Computed values

- Magnéli phase V$_8$O$_{15}$: r²SCAN+U total spin moment per formula unit 10.00 μB
- Rb$_3$Ru$_2$O$_8$ (R-3m): DFT (r2SCAN) net magnetic moment 3.00 μB per formula unit
- MnFe (P4/nmm): DFT (PBEsol) (remark: doubtful; other calculations of this phase find no net moment) total spin moment per formula unit 2.97 μB
- IrPt2Cu (R-3m): DFT (r2SCAN) net moment 0.00 μB/formula unit
- pyrochlore Gd$_2$Mn$_2$O$_7$: PBE+U total magnetic moment 20.00 μB per formula unit
- Sc$_2$SnC MAX phase: DFT (r2SCAN) net magnetic moment 0.00 μB/formula unit
- nickel oxyhydroxide (NiO(OH)) (Pnma): r²SCAN+U net moment 1.0 μB/formula unit
- B2 HfRh: DFT (r2SCAN) magnetic moment 0.00 μB per formula unit
- Ca$_2$Pd$_6$Sb (C2/m): DFT (r2SCAN) total spin moment 0.00 μB per formula unit
- Sr$_3$PbCu$_8$O$_8$ (P-1): r²SCAN+U magnetic moment per formula unit 0.00 μB
- Fe$_5$Co$_3$Pt$_2$ (R-3m): DFT (PBE) (remark: another spin order may be lower) total spin moment 20.91 μB/formula unit
- Tl$_2$CeP$_2$S$_7$ (P2$_1$/c): r²SCAN+D3 (remark: D3 may have made this false) net moment 1.00 μB/formula unit
- CaNi2Si3 (I-4m2): DFT (r2SCAN) total spin moment per formula unit 0.00 μB
- CsGd$_2$CuS$_4$ (Cmcm): PBE+U net moment per formula unit 0.00 μB
- WClF$_3$ (Immm): DFT (r2SCAN) total spin moment per formula unit 0.00 μB
- K$_2$RuInH$_6$ (Fm-3m): DFT (r2SCAN) magnetic moment 0.00 μB per formula unit
- rock-salt nickel oxide: DFT (LDA) (remark: not the ground state) net magnetic moment 0.52 μB/formula unit
- Ca$_2$Os$_9$B$_6$ (P6/mmm): DFT (PBE) total spin moment 0.00 μB per formula unit
- CuBTe$_2$ (I-42d): r²SCAN+rVV10 magnetic moment 0.00 μB per formula unit
- Rh$_{10}$NiPt (I4/mmm): DFT (PBEsol) (remark: another spin order may be lower) magnetic moment per formula unit 0.84 μB
- CsNa$_2$YAl$_2$V$_8$Si$_{14}$O$_{46}$ (P1): r²SCAN+U+rVV10 (remark: the magnetic order is undecided) total magnetic moment per formula unit 4.00 μ_B
- PtB8O6 (P-3): DFT (r2SCAN) total magnetic moment 0.00 μB per formula unit
- LiRhO$_2$ (I4$_1$/amd): r²SCAN+rVV10 magnetic moment 0.00 μB/formula unit
- TiMnCo$_2$ (P4/mmm): DFT (r2SCAN) (remark: doubtful) magnetic moment 4.99 μB per formula unit